DFT results

AlRhSr<sub>2</sub> (R3m, no. 160) | r2SCAN+rVV10 | shear modulus: 9.2 GPa | Young's modulus: 25.0 GPa | ν: 0.36 | crystallographic density D<sub>x</sub>: 3.87 g/cm³ | B: 26.6 GPa | universal anisotropy index A^U: 2.5
Cu<sub>3</sub>Ba<sub>4</sub>O<sub>7</sub> (P4<sub>2</sub>/mmc, no. 131) | r2SCAN+U | shear modulus: 41 GPa | Young's modulus: 106 GPa
RuMo<sub>5</sub>Nb<sub>6</sub> (Immm, no. 71) | DFT-r2SCAN | shear modulus: 93.7 GPa | Young's modulus: 247 GPa | ν: 0.32 | crystallographic density D<sub>x</sub>: 9.53 g/cm³ | B: 229 GPa | universal anisotropy index A^U: 0.54
GaCu<sub>4</sub>P<sub>10</sub> (R3m, no. 160) | DFT-r2SCAN | shear modulus: 44.2 GPa | Young's modulus: 114 GPa | ν: 0.28 | crystallographic density D<sub>x</sub>: 4.16 g/cm³ | B: 87.1 GPa | universal anisotropy index A^U: 0.46
Cr<sub>2</sub>AgYO<sub>8</sub> (I-4m2, no. 119) | DFT-r2SCAN | shear modulus: 28.8 GPa | Young's modulus: 78.6 GPa | ν: 0.37 | crystallographic density D<sub>x</sub>: 4.44 g/cm³ | B: 96.0 GPa | universal anisotropy index A^U: 3.4
Ba3MgGa (Cmcm) | r2SCAN+rVV10 | shear modulus: 10.1 GPa | Young's modulus: 24.7 GPa | ν: 0.23 | crystallographic density D<sub>x</sub>: 4.05 g/cm³ | B: 14.9 GPa
Sc2Mg3Zr (P4/mmm) | DFT-r2SCAN | shear modulus: 33.4 GPa | Young's modulus: 84.2 GPa | ν: 0.26 | crystallographic density D<sub>x</sub>: 3.09 g/cm³ | B: 58.5 GPa | universal anisotropy index A^U: 4.7
Cu<sub>3</sub>SrO<sub>4</sub> (Pm-3n, no. 223) | DFT-r2SCAN | shear modulus: 77.9 GPa | Young's modulus: 200 GPa | ν: 0.29 | crystallographic density D<sub>x</sub>: 6.24 g/cm³ | B: 155 GPa | universal anisotropy index A^U: 0.19
NbDySr<sub>2</sub>O<sub>6</sub> (P2<sub>1</sub>/c, no. 14) | DFT-r2SCAN | shear modulus: 78.7 GPa | Young's modulus: 201 GPa | ν: 0.28 | crystallographic density D<sub>x</sub>: 6.21 g/cm³ | B: 150 GPa | universal anisotropy index A^U: 0.12
AlWRu<sub>2</sub> (P4/mmm, no. 123) | DFT-r2SCAN | shear modulus: 137 GPa | Young's modulus: 351 GPa | ν: 0.29 | crystallographic density D<sub>x</sub>: 12.3 g/cm³ | B: 273 GPa | universal anisotropy index A^U: 0.44
BaCoNd2O5 (Immm, no. 71) | r2SCAN+U | shear modulus: 58.2 GPa | Young's modulus: 152 GPa | ν: 0.30 | crystallographic density D<sub>x</sub>: 6.94 g/cm³ | B: 130 GPa | universal anisotropy index A^U: 0.89
PtCuGa (C2/m) | DFT-r2SCAN | shear modulus: 38.4 GPa | Young's modulus: 107 GPa | ν: 0.39 | crystallographic density D<sub>x</sub>: 13 g/cm³ | B: 162 GPa | universal anisotropy index A^U: 2.5